According to r²SCAN, Ta2WC3 (space group P6_3/mmc, #194) has a magnetic moment of 0.0 μB per atom.